| crystal | space group | method | remark | result |
|---|---|---|---|---|
| KRbRuSe2Cl4 | #119 | MACE-MPA-0 (machine-learned potential) | doubtful: it relaxed to a cell whose proportions differ from the given one's by over 8% | unit cell volume (Z = 2) 542.7 Å³ |
| Ta2W3Re | Cmm2 | MACE-MPA-0 (machine-learned potential) | - | unit cell volume (Z = 2) 199.0 Å³; volume per atom 16.58 Å³ |
| SnPbSSe | R3m | DFT (r2SCAN) | - | unit cell volume (hexagonal axes) 326.0 Å³; number of atoms in the cell 12 |
| Ga2BAsSb2 | #44 | PET-OMat-S (machine-learned potential) | - | unit cell volume 285.0 Å³; number of atoms in the cell 12 |
| AgCdAsO4 | #43 | DFT (r2SCAN) | - | unit cell volume (Z = 8) 763.8 Å³ |
| Au6As2O6SeS | #146 | DFT (PBEsol) | - | unit cell volume (hexagonal axes) 897.4 Å³; number of atoms in the cell 48 |
| Ge2BiSbTe5 | #160 | r2SCAN+rVV10 | - | unit cell volume (hexagonal axes) 839.3 Å³; number of atoms in the cell 27; volume per atom 31.09 Å³ |
| TaWCo3Cu | #160 | DFT-LDA | - | unit cell volume (hexagonal axes, 18 atoms) 213.7 Å³ |